Simulation summary

Compound; Space group; Method; Remark; Mean altermagnetic spin-splitting energy calculated with the HSE06 hybrid functional [eV]
monoclinic AlOsO4; P2_1/c; a test of r2SCAN's magnetic order (no splitting calculated); not an altermagnet; 0.000
tetragonal Ba4Mn2TaSbO11F; I4_1md; hybrid DFT (HSE06); -; 0.236
Cs2Mn2SnGeF6; C2221; hybrid DFT (HSE06); -; 0.143
tetragonal FeF5; I4_1md; a study of an altermagnet's splitting in HSE06 (with r2SCAN+U's k-mesh correction); from a coarse k-mesh; 0.026